DFT results

C6H8N10O10 (space group P-1) by HSE06+D3 -> volume of the conventional unit cell 343.0 Å³, number of formula units Z 1, volume per atom 10.09 Å³
Hf2CuLiSe5 (space group Cmcm) by PBE+D3(BJ) -> unit cell volume (36 atoms) 762.6 Å³
InKF3 (space group Fm-3m) by r2SCAN -> unit cell volume 773.2 Å³, number of atoms in the cell 40, volume per atom 19.33 Å³
In7PAs4Sb2 (space group R3m) by GFN1-xTB (tight binding) -> unit cell volume (hexagonal axes) 1243 Å³, number of atoms in the cell 42, volume per atom 29.60 Å³
PtHfS4 (space group P2/m) by PBE+D3(BJ) -> cell volume V 118.4 Å³, number of formula units Z 1
ZrSrP2 (space group R-3m) by r2SCAN -> volume of the unit cell (hexagonal axes) 277.4 Å³, number of formula units Z 3
Hf2H4SeS3 (space group Cm) by r2SCAN+D3(BJ)-ATM -> cell volume (Z = 2) 399.8 Å³, volume per atom 19.99 Å³
VHf4C5 (space group R-3m) by PET-OMAD-S (machine-learned potential) -> unit cell volume (hexagonal axes) 344.6 Å³, number of atoms in the cell 30
C16 FeZr2 by SevenNet-0 (machine-learned potential) -> conventional cell volume (Z = 4) 225.7 Å³, volume per atom 18.81 Å³
NdFeO3 (space group Pnma) by PBE -> unit-cell volume (Z = 4) 242.6 Å³, volume per atom 12.13 Å³
CaLi4Sb2 (space group R-3m) by PBEsol -> cell volume (hexagonal axes, 21 atoms) 444.7 Å³
NbNiBa2O6 (space group Fm-3m) by r2SCAN+U -> cell volume (40 atoms) 522.8 Å³, volume per atom 13.07 Å³